Task: estimate the r2SCAN result for Al₂In₃N₃As₂ (Cm, monoclinic).
Answer: R(589 nm) 26.88 %, n(589 nm) 3.122, extinction coefficient at 589 nm 0.295, n(193 nm) 2.114 and extinction coefficient at 193 nm 2.060